Computed values

compound  space group  theory  result
TaNb4Cu4Si4  I4/m  r2SCAN  shear modulus 111 GPa; Young's modulus 281 GPa; Poisson ratio 0.26; density 8.23 g/cm³; hydrostatic bulk modulus 197 GPa; universal anisotropy index 0.20
Sr6P3N  R-3  r2SCAN+rVV10  mean on site force constant (Sr) 81 N/m; mean on site force constant (P) 85 N/m; mean on site force constant (N) 80 N/m
HfTiVSe6  Cm  rev-vdW-DF2  density of states within about 0.2 eV of the Fermi level 0.534 states/eV per atom; spin polarisation near the Fermi level 65.05 %; largest spin moment on one atom 1.101 μB
LiO2Cl  C2/c  r2SCAN  energy of formation -0.7 eV/atom